Calculated properties

Task: estimate the DFT (r2SCAN) result for BaHf(BO3)2 (R-3c).
Answer: C_V,m at 50 K 39 J/(mol K), C_V,m at 100 K 80 J/(mol K), C_V,m at 200 K 132 J/(mol K), C_V,m at 298 K 163 J/(mol K), C_V,m at 600 K 213 J/(mol K) and C_V,m at 1000 K 234 J/(mol K)

Q: What does DFT (r2SCAN) give for Mn13Fe2 (P-1)?
A: The E_hull is 40 meV/atom, the cohesive energy (E_coh) is 3.38 eV atom⁻¹, the N(E_F) is 0.56 per eV per atom, the bare electronic specific heat coefficient γ is 19.8 mJ/(mol K²) and the density is 6.48 g/cm3.

Task: estimate the r2SCAN+U result for Mg31NiO32 (Pm-3m).
Answer: vibrational contribution to the entropy at 50 K 6 J/(mol K), vibrational contribution to the entropy at 100 K 83 J/(mol K), vibrational contribution to the entropy at 200 K 454 J/(mol K), vibrational contribution to the entropy at 298 K 864 J/(mol K), vibrational contribution to the entropy at 600 K 1805 J/(mol K) and vibrational contribution to the entropy at 1000 K 2579 J/(mol K)

Task: estimate the DFT (r2SCAN) result for Sc5CuAg4 (P4/mmm).
Answer: E_hull 4 meV/atom, cohesive energy (E_coh) 3.81 eV atom⁻¹, N(E_F) 0.68 per eV per atom, bare electronic specific heat coefficient γ 16.0 mJ/(mol K²) and density 6.19 g/cm3

Task: estimate the DFT (r2SCAN) result for Ti2FePt9 (P4/mmm).
Answer: E_hull 0.0 meV/atom, cohesive energy (E_coh) 6.16 eV atom⁻¹, N(E_F) 0.39 per eV per atom, bare electronic specific heat coefficient γ 11.0 mJ/(mol K²), density 17.69 g/cm3 and ΔE_f with SOC -0.711 eV atom⁻¹

Task: estimate the DFT (r2SCAN) result for AlB2-type yttrium diboride (YB2).
Answer: mass-specific heat capacity at 300 K 0.502 J/(g K) and electronic specific heat C_el 0.6 J/(mol K)

Q: What does DFT (r2SCAN) give for MgSnN2 (magnesium tin nitride) (Pna2_1)?
A: The C_V,m at 50 K is 9.2 J/(mol K), the C_V,m at 100 K is 26.4 J/(mol K), the C_V,m at 200 K is 55.2 J/(mol K), the C_V,m at 298 K is 72.8 J/(mol K), the C_V,m at 600 K is 91.2 J/(mol K) and the C_V,m at 1000 K is 96.4 J/(mol K).

Q: What does DFT (r2SCAN) give for Sc3PdAl12 (P4/mmm)?
A: The E_hull is 50 meV/atom, the cohesive energy (E_coh) is 4.15 eV atom⁻¹, the N(E_F) is 0.28 per eV per atom, the bare electronic specific heat coefficient γ is 10.4 mJ/(mol K²) and the density is 3.54 g/cm3.

Q: What does DFT (r2SCAN) give for CaMgZn (Cmcm)?
A: The E_hull is 32 meV/atom, the cohesive energy (E_coh) is 1.95 eV atom⁻¹, the N(E_F) is 0.65 per eV per atom, the bare electronic specific heat coefficient γ is 4.62 mJ/(mol K²) and the density is 2.93 g/cm3.

Task: estimate the PBEsol+DMFT result for HfCo2Ga (Fm-3m) (-2% uniaxial strain along [111]).
Answer: γ 24.656 mJ/(mol K²)

Q: What does r2SCAN+U+rVV10 give for Cr(SO4)2Br (C2/m)?
A: The E_hull is 124 meV/atom, the N(E_F) is 0.26 per eV per atom, the bare electronic specific heat coefficient γ is 7.4 mJ/(mol K²) and the density is 3.25 g/cm3.

Task: estimate the r2SCAN+DMFT at 600 K with a fixed double counting, paramagnetic result for 1T-NbTe2 (P-3m1).
Answer: band gap of the paramagnetic state from DMFT 0.0 eV, m*/m_DFT from DMFT 1.14, DMFT-calculated electronic heat capacity coefficient per f.u. 5.4 mJ/(mol K²), largest DMFT instantaneous local moment m_inst along the spin quantisation axis 1.75 μB and DMFT long-time local moment along one axis in the paramagnetic state, maximum over sites 0.20 μB
Experiment gives NbTe2 (C2/m) a Sommerfeld coefficient of 3 mJ/(mol K²). Experiment gives NbTe2 (phase not stated) a band gap of 0 eV (metallic, no gap).

Q: What does DFT (r2SCAN) give for Cu2GaBS4 (I-4)?
A: The vibrational contribution to the entropy at 50 K is 16.8 J/(mol K), the vibrational contribution to the entropy at 100 K is 58.4 J/(mol K), the vibrational contribution to the entropy at 200 K is 137.6 J/(mol K), the vibrational contribution to the entropy at 298 K is 200.0 J/(mol K), the vibrational contribution to the entropy at 600 K is 326.4 J/(mol K) and the vibrational contribution to the entropy at 1000 K is 424.8 J/(mol K).

Q: What does a learned potential, quasi-harmonic to first order, at constant pressure, on a structure that the potential relaxed and DFT didn't give for Cs2SrVF6 (Fm-3m)?
A: The C_p at 300 K (MLIP) is 231 J/(mol K).

Task: estimate the PBEsol+DMFT result for MgLaNi2Ga2 (P-3m1) (+1.6% biaxial strain in the (0001) plane).
Answer: γ 9.312 mJ/(mol K²)

Q: What does DFT (r2SCAN) give for BaMn2Al9 (P6/mmm)?
A: The E_hull is 38 meV/atom, the cohesive energy (E_coh) is 3.62 eV atom⁻¹, the N(E_F) is 0.26 per eV per atom, the bare electronic specific heat coefficient γ is 7.3 mJ/(mol K²) and the density is 3.61 g/cm3.

Task: estimate the r2SCAN, harmonic result for LiCaN (Pnma).
Answer: high-to-low edge ratio of the lowest-lying vibrational band gap at the r2SCAN level (1 if no gap opens) 1, zero-point energy E_ZP from r2SCAN phonons 63.1 meV/atom and r²SCAN-calculated S_vib at 298 K 54.3 J/(mol K)

Q: What does r2SCAN+rVV10 give for amorphous 89.5ZrO2–10.5Ta2O5 (mol%) (remark: a learned potential made the glass)?
A: The S_vib(300 K) is 2.27 k_B per atom and the zero-point vibrational energy is 69.2 meV/atom.

Q: What does DFT (r2SCAN) give for NbNi2B2 (Cmc21)?
A: The E_hull is 29 meV/atom, the cohesive energy (E_coh) is 6.16 eV atom⁻¹, the N(E_F) is 0.51 per eV per atom, the bare electronic specific heat coefficient γ is 6.00 mJ/(mol K²) and the density is 7.92 g/cm3.

Q: What does r2SCAN+rVV10 give for amorphous Hf75Si9Zr9Ta7 oxide (remark: a learned potential made the glass)?
A: The S_vib(300 K) is 2.35 k_B per atom and the zero-point vibrational energy is 71.3 meV/atom.

Task: estimate the PBEsol+DMFT result for a (010)-oriented surface of RuNi5 (Pmmn) (11.2 Å film).
Answer: γ 52.032 mJ/(mol K²)

Q: What does r2SCAN+rVV10 give for Ba2MgPd2Al (Ibam)?
A: The E_hull is 36 meV/atom, the cohesive energy (E_coh) is 3.67 eV atom⁻¹, the N(E_F) is 0.67 per eV per atom, the bare electronic specific heat coefficient γ is 9.54 mJ/(mol K²) and the density is 5.41 g/cm3.

Q: What does r2SCAN+rVV10 give for amorphous 63ZrO2–37HfO2 (mol%) (remark: a learned potential made the glass)?
A: The S_vib(300 K) is 2.33 k_B per atom and the zero-point vibrational energy is 67.9 meV/atom.

Task: estimate the DFT (r2SCAN) result for Ca5Au2In (I4/mcm).
Answer: E_hull 0.0 meV/atom, cohesive energy (E_coh) 3.12 eV atom⁻¹, N(E_F) 0.54 per eV per atom, bare electronic specific heat coefficient γ 10.16 mJ/(mol K²), density 5.01 g/cm3 and ΔE_f with SOC -0.676 eV atom⁻¹